stannite copper cobalt tin sulfide / BLYP / spin moment of cobalt 2.02 μ_B